First-principles data

r²SCAN+rVV10 predicts that KSn2I5 [I4/mcm] has a cell volume (Z = 4) of 1206 Å³.
PBEsol predicts that DyLuZn17 [R3m] has a cell volume (hexagonal axes) of 860.0 Å³ and a number of formula units Z of 3.